At the HSE06+D3(BJ) level, a sheet of MoReS3Te [Pm] (1 layer) shows a calculated VBM–CBM gap of 0.0 eV.
At the r2SCAN level, tetragonal Ti₄NbPt₅ [P4/mmm] shows a V_zz(Nb) of 1.10 ×10²¹ V/m², an asymmetry parameter η of the Nb EFG tensor of 0.00, a modulus of the niobium nuclear quadrupole coupling e²Qq/h of 8.50 MHz and a highest nuclear quadrupole resonance frequency of niobium of 1.42 MHz.